Task: estimate the r²SCAN with spin–orbit coupling result for holes in TbS2 in P21/c (remark: The undoped crystal's own electrons and holes change the coefficient by 10 μV/K or more up to 10¹⁸ per cm³ at 600 K and up to 10¹⁹ at 900 K, and the second set's often at heavier doping and lower temperature too. Those values hang on the gap, and on giving electrons and holes the same relaxation time. r2SCAN usually makes a gap too narrow. In the DFT code and without spin-orbit coupling, HSE06 gives these bands a gap of 1.06 eV).
Answer: Seebeck coefficient α for a doping density of 1e+18/cm³ at 600 K 624 μV K⁻¹, Seebeck coefficient α for a doping density of 1e+19/cm³ at 600 K 444 μV K⁻¹, Seebeck coefficient α for a doping density of 1e+20/cm³ at 600 K 247 μV K⁻¹ and Seebeck coefficient α for a doping density of 1e+21/cm³ at 600 K 63 μV K⁻¹